Simulation summary

| Crystal | Space group | System | Functional | Result |
|---|---|---|---|---|
| NbTcTe | F-43m | element: Te | PBEsol, harmonic | PBEsol first phonon gap edge ratio (upper/lower, 1 if gapless) 1; E_ZPE from PBEsol phonons 33.4 meV/atom; vibrational entropy at 298 K (PBEsol) 92.4 J/(mol K); constant-volume heat capacity at 298 K (PBEsol, harmonic approximation) 69.9 J/(mol K); Te-projected mean phonon frequency from PBEsol 156 1/cm; PBEsol rms displacement of Te along one axis at 298 K 0.062 Å |
| Co2H | Pn-3m | element: H | PBEsol, harmonic | PBEsol first phonon gap edge ratio (upper/lower, 1 if gapless) 4.22; E_ZPE from PBEsol phonons 114.7 meV/atom; vibrational entropy at 298 K (PBEsol) 68.1 J/(mol K); constant-volume heat capacity at 298 K (PBEsol, harmonic approximation) 48.3 J/(mol K); H-projected mean phonon frequency from PBEsol 1514 1/cm; PBEsol rms displacement of H along one axis at 298 K 0.137 Å |
| RbAu3Se2 | P-3m1 | element: Rb | PBEsol, harmonic | PBEsol first phonon gap edge ratio (upper/lower, 1 if gapless) 1.94; E_ZPE from PBEsol phonons 17.9 meV/atom; vibrational entropy at 298 K (PBEsol) 313.8 J/(mol K); Rb-projected mean phonon frequency from PBEsol 52 1/cm; mean force constant of Rb (PBEsol) 15 N/m; PBEsol rms displacement of Rb along one axis at 0 K 0.0652 Å |
| TbZrNiSb4 | Pmm2 | element: Ni | PBEsol, harmonic | PBEsol first phonon gap edge ratio (upper/lower, 1 if gapless) 1.09; E_ZPE from PBEsol phonons 23.9 meV/atom; vibrational entropy at 298 K (PBEsol) 277.9 J/(mol K); Ni-projected mean phonon frequency from PBEsol 198 1/cm; mean force constant of Ni (PBEsol) 153 N/m; PBEsol rms displacement of Ni along one axis at 0 K 0.0429 Å |
| LaAu2Si2 | I4/mmm | element: Au | PBEsol, harmonic | PBEsol first phonon gap edge ratio (upper/lower, 1 if gapless) 1.1; E_ZPE from PBEsol phonons 29.8 meV/atom; vibrational entropy at 298 K (PBEsol) 188.5 J/(mol K); Au-projected mean phonon frequency from PBEsol 91 1/cm; mean force constant of Au (PBEsol) 137 N/m; PBEsol rms displacement of Au along one axis at 0 K 0.0351 Å |
| LuRhGe | P-62m | - | PBEsol, harmonic | PBEsol first phonon gap edge ratio (upper/lower, 1 if gapless) 1.07; E_ZPE from PBEsol phonons 27.5 meV/atom; vibrational entropy at 298 K (PBEsol) 108.9 J/(mol K); constant-volume heat capacity at 298 K (PBEsol, harmonic approximation) 71.4 J/(mol K) |
| Li2TiWO6 | R3 | - | PBEsol, harmonic | PBEsol first phonon gap edge ratio (upper/lower, 1 if gapless) 1.11; E_ZPE from PBEsol phonons 70.4 meV/atom; vibrational entropy at 298 K (PBEsol) 173 J/(mol K); constant-volume heat capacity at 298 K (PBEsol, harmonic approximation) 187 J/(mol K) |
| ZrAs | Fm-3m | at: L | PBEsol, harmonic | PBEsol first phonon gap edge ratio (upper/lower, 1 if gapless) 1.41; E_ZPE from PBEsol phonons 30.3 meV/atom; vibrational entropy at 298 K (PBEsol) 68.4 J/(mol K); constant-volume heat capacity at 298 K (PBEsol, harmonic approximation) 47.0 J/(mol K); wavenumber of the lowest phonon branch at q = L (GGA-PBEsol, < 0 if imaginary) 69 1/cm |
| TiNb2Ge2 | P4/mbm | element: Ge | PBEsol, harmonic | PBEsol first phonon gap edge ratio (upper/lower, 1 if gapless) 1; E_ZPE from PBEsol phonons 38.8 meV/atom; vibrational entropy at 298 K (PBEsol) 137.0 J/(mol K); Ge-projected mean phonon frequency from PBEsol 215 1/cm; mean force constant of Ge (PBEsol) 218 N/m; PBEsol rms displacement of Ge along one axis at 0 K 0.035 Å |
| K2Ti(BO3)2 | R-3m | - | PBEsol, harmonic | PBEsol first phonon gap edge ratio (upper/lower, 1 if gapless) 1.14; E_ZPE from PBEsol phonons 86.4 meV/atom; vibrational entropy at 298 K (PBEsol) 201 J/(mol K) |
| LiCoBO3 | P-1 | - | PBEsol, harmonic | PBEsol first phonon gap edge ratio (upper/lower, 1 if gapless) 1.11; E_ZPE from PBEsol phonons 90.3 meV/atom; vibrational entropy at 298 K (PBEsol) 96.6 J/(mol K) |
| TiVH3 | P4/nmm | element: H | PBEsol, harmonic | PBEsol first phonon gap edge ratio (upper/lower, 1 if gapless) 3.24; E_ZPE from PBEsol phonons 161.2 meV/atom; vibrational entropy at 298 K (PBEsol) 51.0 J/(mol K); constant-volume heat capacity at 298 K (PBEsol, harmonic approximation) 51.0 J/(mol K); H-projected mean phonon frequency from PBEsol 1282 1/cm; PBEsol rms displacement of H along one axis at 298 K 0.127 Å |
| LaCo2NiB2 | Cmmm | - | PBEsol, harmonic | PBEsol first phonon gap edge ratio (upper/lower, 1 if gapless) 1.2; E_ZPE from PBEsol phonons 51.7 meV/atom; vibrational entropy at 298 K (PBEsol) 144.6 J/(mol K) |
| BaCdSi | I4_1md | - | PBEsol, harmonic | PBEsol first phonon gap edge ratio (upper/lower, 1 if gapless) 1.65; E_ZPE from PBEsol phonons 22.2 meV/atom; vibrational entropy at 298 K (PBEsol) 129.3 J/(mol K); constant-volume heat capacity at 298 K (PBEsol, harmonic approximation) 72.3 J/(mol K) |
| CsYMgTe3 | Cmcm | element: Cs | PBEsol, harmonic | PBEsol first phonon gap edge ratio (upper/lower, 1 if gapless) 1.36; E_ZPE from PBEsol phonons 20.7 meV/atom; vibrational entropy at 298 K (PBEsol) 276.0 J/(mol K); Cs-projected mean phonon frequency from PBEsol 47 1/cm; mean force constant of Cs (PBEsol) 19 N/m; PBEsol rms displacement of Cs along one axis at 0 K 0.0545 Å |
| Zr5BeIn3 | P6_3/mcm | element: Be | PBEsol, harmonic | PBEsol first phonon gap edge ratio (upper/lower, 1 if gapless) 1.68; E_ZPE from PBEsol phonons 30.7 meV/atom; vibrational entropy at 298 K (PBEsol) 327.6 J/(mol K); constant-volume heat capacity at 298 K (PBEsol, harmonic approximation) 209.7 J/(mol K); Be-projected mean phonon frequency from PBEsol 432 1/cm |
| Ba2SrTeO6 | R-3 | - | PBEsol, harmonic | PBEsol first phonon gap edge ratio (upper/lower, 1 if gapless) 1.03; E_ZPE from PBEsol phonons 53.3 meV/atom; vibrational entropy at 298 K (PBEsol) 268 J/(mol K) |
| L12 LuAl3 | - | element: Al | PBEsol, harmonic | PBEsol first phonon gap edge ratio (upper/lower, 1 if gapless) 1; E_ZPE from PBEsol phonons 39.3 meV/atom; vibrational entropy at 298 K (PBEsol) 110.4 J/(mol K); Al-projected mean phonon frequency from PBEsol 241 1/cm; mean force constant of Al (PBEsol) 96 N/m; PBEsol rms displacement of Al along one axis at 0 K 0.0531 Å |